Crystal  Symmetry  Theory  net magnetization [μB per atom]
GdWC2  Pnma  r²SCAN  0.00
CsCdGaS3  P222_1, No. 17  r²SCAN  0.00
RbOH·2H2O  I4mm, No. 107  r²SCAN  0.00
chromium monosulfide  Fm-3m, No. 225  r²SCAN+rVV10  0.00